Computed values

Q: What does r2SCAN meta-GGA give for Sn4Ge11Si (P3m1, no. 156)?
A: The mean density of states in a window of roughly ±0.4 eV centred on EF is 0.129 states/eV per atom.

Q: What does HSE06 hybrid DFT give for a neutral Al-on-Fe antisite (next to 6 Fe) in Nb3Fe7CoAl (P3m1) (36-atom cell) (remark: not the ground state)?
A: The mean density of states in a window of roughly ±0.4 eV centred on EF is 0.439 states/eV per atom, the spin polarisation of the electronic states near the Fermi level is 20.72 %, the net μ_spin per cell is 51.73 μB and the largest local spin magnetic moment μ_spin is 3.012 μB.

Q: What does GGA-PBEsol give for HfZr2Ru4Ge4 (Immm, no. 71)?
A: The mean density of states in a window of roughly ±0.4 eV centred on EF is 0.663 states/eV per atom, the GH is 73.69 GPa, the Young's modulus E in the Hill approximation is 196.4 GPa, the Poisson's ratio (Voigt–Reuss–Hill average) is 0.333, the longitudinal sound velocity vl (polycrystalline) is 5.458 km/s and the polycrystalline transverse sound velocity is 2.734 km/s.

Q: What does MS1 give for Bi2Te3-type In2Te3?
A: The mean density of states in a window of roughly ±0.4 eV centred on EF is 0.336 states/eV per atom.

Task: estimate the GGA-PBEsol result for Be_{Sn} in diamond cubic Sn (1-in-32 replacement).
Answer: mean density of states in a window of roughly ±0.4 eV centred on EF 0.279 states/eV per atom

Task: estimate the GGA-PBEsol result for Pt4CoCuAl6 (I4/mmm, no. 139) (+0.5% isotropic strain within the (001) plane).
Answer: mean density of states in a window of roughly ±0.4 eV centred on EF 0.359 states/eV per atom, E_strain 0.289 meV/atom and ⟨σ∥⟩ (tension positive) 0.641 GPa

Task: estimate the WC result for Ba2Y2LiAg3 (I4mm, no. 107).
Answer: mean density of states in a window of roughly ±0.4 eV centred on EF 0.893 states/eV per atom

Task: estimate the DFT-LDA result for V_{Y}^{0} (4-fold site) in Y3Zn (P4/mmm, no. 123) (simulation box of 32 atoms).
Answer: mean density of states in a window of roughly ±0.4 eV centred on EF 1.331 states/eV per atom

Q: What does AM05 give for Cd substituting for Ga (site 2 of 2) in Ga3AlSb4 (I222) (1 in 9)?
A: The mean density of states in a window of roughly ±0.4 eV centred on EF is 0.385 states/eV per atom.

Task: estimate the HSE06 hybrid DFT result for V_{Nb}^{0} in NbIrCo4 (F-43m, no. 216) (simulation box of 24 atoms) (remark: doubtful: the cells may be in different spin or electronic states, so their differences needn't come from the stated change).
Answer: mean density of states in a window of roughly ±0.4 eV centred on EF 0.439 states/eV per atom, spin polarisation of the electronic states near the Fermi level -34.93 % and net μ_spin per cell 33.86 μB

Task: estimate the WC result for V_{Ni}^{0} in perovskite LiNiH3 (simulation box of 40 atoms).
Answer: mean density of states in a window of roughly ±0.4 eV centred on EF 0.134 states/eV per atom

Q: What does r2SCAN+SOC give for Yb_{Zn}^{0} (site 2 of 3) in YbZn11 (I41/amd, no. 141) (simulation box of 24 atoms)?
A: The mean density of states in a window of roughly ±0.4 eV centred on EF is 1.249 states/eV per atom.

Q: What does HSE06 hybrid DFT give for Au2SnSb2 (C2/m)?
A: The mean density of states in a window of roughly ±0.4 eV centred on EF is 0.404 states/eV per atom.

Q: What does r2SCAN+SOC give for Zn_{Ga} in V2RhGa (I4/mmm, no. 139) (1-in-8 replacement)?
A: The mean density of states in a window of roughly ±0.4 eV centred on EF is 0.686 states/eV per atom.

Task: estimate the GGA-PBEsol result for Hf_{Mo} in Nb2TiMoC4 (I-4m2, no. 119) (1-in-4 replacement).
Answer: mean density of states in a window of roughly ±0.4 eV centred on EF 0.378 states/eV per atom

Task: estimate the HSE06 hybrid DFT result for Ge_{Pt}^{0} (site 2 of 5) in Mg3Pt12Ge (P4/mmm, no. 123) (simulation box of 32 atoms).
Answer: mean density of states in a window of roughly ±0.4 eV centred on EF 0.481 states/eV per atom

Q: What does HISS give for Ga_{Sb} (site 3 of 3) in La2Ir3AgSb4 (C222, no. 21) (1-in-12 replacement)?
A: The mean density of states in a window of roughly ±0.4 eV centred on EF is 0.351 states/eV per atom.

Q: What does r2SCAN meta-GGA give for In2NAs (P3m1, no. 156)?
A: The mean density of states in a window of roughly ±0.4 eV centred on EF is 0.116 states/eV per atom.

Q: What does HISS give for La2BiO2 (I4/mmm)?
A: The mean density of states in a window of roughly ±0.4 eV centred on EF is 0.141 states/eV per atom.

Q: What does r2SCAN meta-GGA give for Co6Al5Ge (Cmmm, no. 65)?
A: The mean density of states in a window of roughly ±0.4 eV centred on EF is 0.405 states/eV per atom, the spin polarisation of the electronic states near the Fermi level is 47.76 % and the largest local spin magnetic moment μ_spin is 0.522 μB.

Task: estimate the PBEsol+SOC result for Co4CuAgAl2 (Cmmm, no. 65).
Answer: mean density of states in a window of roughly ±0.4 eV centred on EF 1.290 states/eV per atom, largest local spin magnetic moment μ_spin 1.117 μB and maximum absolute m_orb over all atomic sites 0.089 μB

Q: What does SCAN give for SeS2 (Pa-3, no. 205)?
A: The mean density of states in a window of roughly ±0.4 eV centred on EF is 0.335 states/eV per atom.

Task: estimate the GGA-PBEsol result for CV2 (Pbcn) (at 2.5 GPa).
Answer: mean density of states in a window of roughly ±0.4 eV centred on EF 0.654 states/eV per atom

Task: estimate the r2SCAN+SOC result for BaLa2Ca3 (P4/mmm).
Answer: mean density of states in a window of roughly ±0.4 eV centred on EF 1.377 states/eV per atom

Q: What does GGA-PBEsol give for Zr8C4O (P-4m2, no. 115) ((001) biaxial strain, ε∥ = +1.5%, ε⊥ = 0)?
A: The mean density of states in a window of roughly ±0.4 eV centred on EF is 0.562 states/eV per atom, the E_strain is 9.127 meV/atom and the ⟨σ∥⟩ (tension positive) is 6.308 GPa.

Task: estimate the r2SCAN+D3(BJ)-ATM result for TaTe5 (Cmcm, no. 63).
Answer: mean density of states in a window of roughly ±0.4 eV centred on EF 0.447 states/eV per atom

Task: estimate the HSE06 hybrid DFT result for Ni2TeSe3S3 (P-31m, no. 162) (superlattice period 2 + 2).
Answer: mean density of states in a window of roughly ±0.4 eV centred on EF 0.492 states/eV per atom

Q: What does GGA-PBEsol give for Sc5CN4 (I4/m)?
A: The mean density of states in a window of roughly ±0.4 eV centred on EF is 0.291 states/eV per atom.

Q: What does DFT-LDA give for La2Ni2Ga (C2/c, no. 15)?
A: The mean density of states in a window of roughly ±0.4 eV centred on EF is 0.766 states/eV per atom.

Q: What does TM give for Ti3Ni4 (R-3, no. 148)?
A: The mean density of states in a window of roughly ±0.4 eV centred on EF is 0.861 states/eV per atom.

Task: estimate the r2SCAN meta-GGA result for Sn substituting for Ti (site 3 of 3) in Ti5Ga2N3 (R-3m) (20% Sn).
Answer: mean density of states in a window of roughly ±0.4 eV centred on EF 0.378 states/eV per atom

Q: What does r2SCAN+rVV10 give for Co13Ni3 (Amm2, no. 38)?
A: The mean density of states in a window of roughly ±0.4 eV centred on EF is 0.785 states/eV per atom, the spin polarisation of the electronic states near the Fermi level is -66.78 % and the largest local spin magnetic moment μ_spin is 1.906 μB.